tetragonal InAlN2 (space group No. 122) / r2SCAN / energy above hull 35 meV/atom / cohesive energy 4.72 eV/atom / density 5.54 g/cm³
monoclinic NaSr2InCl8 (space group No. 10) / r²SCAN+rVV10 / energy above hull 65 meV/atom / cohesive energy 3.76 eV/atom / density 2.89 g/cm³
rhombohedral Na3Ag3W2O6F6 (space group No. 148) / r2SCAN / energy above hull 0.0 meV/atom / cohesive energy 4.71 eV/atom / density 5.97 g/cm³ / formation energy with spin-orbit coupling -2.202 eV/atom
Lu3TaO7 (space group P-1) / r2SCAN / energy above hull 8 meV/atom / cohesive energy 7.38 eV/atom / density 9.72 g/cm³ / formation energy with spin-orbit coupling -3.664 eV/atom
rhombohedral Ti(SeO3)2 (space group No. 146) / r²SCAN+rVV10 / energy above hull 64 meV/atom / cohesive energy 4.66 eV/atom / density 3.97 g/cm³
triclinic C19H15O2P (space group No. 2) / r²SCAN+rVV10 / energy above hull 211 meV/atom / cohesive energy 5.24 eV/atom / density 1.40 g/cm³
monoclinic Sc3MgN (space group No. 10) / r2SCAN / energy above hull 60 meV/atom / cohesive energy 4.56 eV/atom / density 3.02 g/cm³
Sr2CoTeO6 (space group P21/c) / r²SCAN+U / energy above hull 0.0 meV/atom / density 6.02 g/cm³ / formation energy with spin-orbit coupling -2.237 eV/atom
triclinic C11H9Cl2NO6 (space group No. 2) / r²SCAN+rVV10 / energy above hull 262 meV/atom / cohesive energy 4.94 eV/atom / density 1.83 g/cm³
trigonal Rb2LiCrBr6 (space group No. 164) / r²SCAN+U+rVV10 / energy above hull 0.0 meV/atom / density 4.06 g/cm³
monoclinic NiCoP2S6 (space group No. 5) / r²SCAN+rVV10 / energy above hull 26 meV/atom / cohesive energy 3.94 eV/atom / density 3.30 g/cm³
orthorhombic BaAgPuS3 (space group No. 63) / r²SCAN+rVV10 / energy above hull 0.0 meV/atom / cohesive energy 4.85 eV/atom / density 6.56 g/cm³ / formation energy with spin-orbit coupling -1.784 eV/atom
orthorhombic RbMoF6 (space group No. 71) / r²SCAN+U / energy above hull 33 meV/atom / density 2.36 g/cm³
triclinic C10H14MnO9 (space group No. 2) / r²SCAN+rVV10 / energy above hull 166 meV/atom / cohesive energy 4.77 eV/atom / density 1.90 g/cm³
tetragonal SrCaMnNbO6 (space group No. 119) / r²SCAN+U / energy above hull 60 meV/atom / density 5.00 g/cm³
monoclinic TbYSi2O7 (space group No. 5) / r2SCAN (remark: 4f levels left out) / energy above hull 2 meV/atom / density 4.79 g/cm³
Ba2TeS4 (space group P21/m) / r²SCAN+rVV10 / energy above hull 59 meV/atom / cohesive energy 4.17 eV/atom / density 4.37 g/cm³ / formation energy with spin-orbit coupling -1.414 eV/atom
triclinic KGeSe3 (space group No. 2) / r²SCAN+rVV10 / energy above hull 18 meV/atom / cohesive energy 3.31 eV/atom / density 4.01 g/cm³
Rb2SiH2F4 (space group C2/m) / r2SCAN / energy above hull 6 meV/atom / cohesive energy 3.95 eV/atom / density 3.45 g/cm³
monoclinic Ba2LaNpS6 (space group No. 14) / r²SCAN+rVV10 / energy above hull 77 meV/atom / cohesive energy 5.36 eV/atom / density 4.89 g/cm³ / formation energy with spin-orbit coupling -2.159 eV/atom
Li2HgRhF8 (space group Cmmm) / r2SCAN / energy above hull 42 meV/atom / cohesive energy 3.52 eV/atom / density 5.25 g/cm³ / formation energy with spin-orbit coupling -2.179 eV/atom
orthorhombic PbY2O5 (space group No. 55) / r2SCAN / energy above hull 25 meV/atom / cohesive energy 5.94 eV/atom / density 7.77 g/cm³ / formation energy with spin-orbit coupling -2.749 eV/atom
rhombohedral Pa2O2Se2S (space group No. 166) / r²SCAN+rVV10 / energy above hull 9 meV/atom / cohesive energy 6.52 eV/atom / density 8.21 g/cm³ / formation energy with spin-orbit coupling -2.560 eV/atom
tetragonal NaZnVO4 (space group No. 82) / r2SCAN / energy above hull 20 meV/atom / cohesive energy 4.89 eV/atom / density 3.17 g/cm³